Simulation summary

| crystal | symmetry | theory | result |
|---|---|---|---|
| PdCrSbO6 | #102 | r2SCAN+U | mean on-site force constant Φ_ii of Pd 596 N/m; mean on-site force constant Φ_ii of Cr 349 N/m; mean on-site force constant Φ_ii of Sb 533 N/m; mean on-site force constant Φ_ii of O 262 N/m |
| MgFeP4O12 | #15 | r2SCAN+U | mean on-site force constant Φ_ii of Mg 155 N/m; mean on-site force constant Φ_ii of Fe 177 N/m; mean on-site force constant Φ_ii of P 1045 N/m; mean on-site force constant Φ_ii of O 400 N/m |
| MgRu2O6 | #150 | r2SCAN | mean on-site force constant Φ_ii of Mg 206 N/m; mean on-site force constant Φ_ii of Ru 454 N/m; mean on-site force constant Φ_ii of O 218 N/m |
| Nb10Ga6C | #162 | r2SCAN | mean on-site force constant Φ_ii of Nb 201 N/m; mean on-site force constant Φ_ii of Ga 171 N/m; mean on-site force constant Φ_ii of C 191 N/m |
| Li2BaCaP2 | #164 | r2SCAN | mean on-site force constant Φ_ii of Li 50 N/m; mean on-site force constant Φ_ii of Ba 62 N/m; mean on-site force constant Φ_ii of Ca 79 N/m; mean on-site force constant Φ_ii of P 80 N/m |
| HgCd4O5 | C2/m | r2SCAN | mean on-site force constant Φ_ii of Hg 111 N/m; mean on-site force constant Φ_ii of Cd 126 N/m; mean on-site force constant Φ_ii of O 93 N/m |
| Ba2Mn2As2O | C2/m | r2SCAN | mean on-site force constant Φ_ii of Ba 67 N/m; mean on-site force constant Φ_ii of Mn 121 N/m; mean on-site force constant Φ_ii of As 108 N/m; mean on-site force constant Φ_ii of O 99 N/m |
| TaS4 | #15 | r2SCAN+rVV10 | mean on-site force constant Φ_ii of Ta 386 N/m; mean on-site force constant Φ_ii of S 179 N/m |
| AgMg2AlSe4 | I-42m | r2SCAN+rVV10 | mean on-site force constant Φ_ii of Ag 47 N/m; mean on-site force constant Φ_ii of Mg 99 N/m; mean on-site force constant Φ_ii of Al 177 N/m; mean on-site force constant Φ_ii of Se 128 N/m |
| SrY2Se4 | #63 | r2SCAN+rVV10 | mean on-site force constant Φ_ii of Sr 67 N/m; mean on-site force constant Φ_ii of Y 123 N/m; mean on-site force constant Φ_ii of Se 94 N/m |
| RbErZnTe3 | #63 | r2SCAN+rVV10 | mean on-site force constant Φ_ii of Rb 25 N/m; mean on-site force constant Φ_ii of Er 98 N/m; mean on-site force constant Φ_ii of Zn 76 N/m; mean on-site force constant Φ_ii of Te 88 N/m |
| VWO4 | #2 | r2SCAN+U | mean on-site force constant Φ_ii of V 279 N/m; mean on-site force constant Φ_ii of W 534 N/m; mean on-site force constant Φ_ii of O 227 N/m |
| Ca2Ag3TaO6 | #12 | r2SCAN | mean on-site force constant Φ_ii of Ag 129 N/m; mean on-site force constant Φ_ii of Ca 152 N/m; mean on-site force constant Φ_ii of Ta 418 N/m; mean on-site force constant Φ_ii of O 197 N/m |
| MgHg2Se2S | #36 | r2SCAN+rVV10 | mean on-site force constant Φ_ii of Mg 103 N/m; mean on-site force constant Φ_ii of Hg 69 N/m; mean on-site force constant Φ_ii of Se 112 N/m; mean on-site force constant Φ_ii of S 118 N/m |
| Pd3Te2 | #63 | r2SCAN | mean on-site force constant Φ_ii of Pd 70 N/m; mean on-site force constant Φ_ii of Te 102 N/m |
| Ba3SeO6 | #148 | r2SCAN | mean on-site force constant Φ_ii of Ba 106 N/m; mean on-site force constant Φ_ii of Se 607 N/m; mean on-site force constant Φ_ii of O 178 N/m |
| Th6Mg23 | #225 | r2SCAN | mean on-site force constant Φ_ii of Th 65 N/m; mean on-site force constant Φ_ii of Mg 60 N/m |
| Er(OH)2Cl | #11 | r2SCAN+rVV10 | mean on-site force constant Φ_ii of Er 233 N/m; mean on-site force constant Φ_ii of O 392 N/m; mean on-site force constant Φ_ii of H 275 N/m; mean on-site force constant Φ_ii of Cl 68 N/m |
| BiPtSbO6 | #163 | r2SCAN | mean on-site force constant Φ_ii of Bi 133 N/m; mean on-site force constant Φ_ii of Pt 706 N/m; mean on-site force constant Φ_ii of Sb 541 N/m; mean on-site force constant Φ_ii of O 218 N/m |
| In4Se3S2 | C2/m | r2SCAN+rVV10 | mean on-site force constant Φ_ii of In 84 N/m; mean on-site force constant Φ_ii of Se 75 N/m; mean on-site force constant Φ_ii of S 88 N/m |
| Ba2CaCr2O6 | #139 | r2SCAN+U | mean on-site force constant Φ_ii of Ba 125 N/m; mean on-site force constant Φ_ii of Ca 115 N/m; mean on-site force constant Φ_ii of Cr 323 N/m; mean on-site force constant Φ_ii of O 148 N/m |
| C5H5Cs | #62 | r2SCAN+rVV10 | mean on-site force constant Φ_ii of Cs 41 N/m; mean on-site force constant Φ_ii of C 737 N/m; mean on-site force constant Φ_ii of H 221 N/m |
| CaIrO4 | #4 | r2SCAN | mean on-site force constant Φ_ii of Ca 118 N/m; mean on-site force constant Φ_ii of Ir 661 N/m; mean on-site force constant Φ_ii of O 212 N/m |
| HfBeSi | #194 | r2SCAN | mean on-site force constant Φ_ii of Hf 201 N/m; mean on-site force constant Φ_ii of Be 178 N/m; mean on-site force constant Φ_ii of Si 239 N/m |